Compound	Space group	Method	Result
SbCCl9	R3	r²SCAN+D4	unit cell volume (hexagonal axes) 974.5 Å³; number of atoms in the cell 33
Ga2S2Se	I41md	DFT (PBEsol)	unit cell volume (Z = 4) 494.7 Å³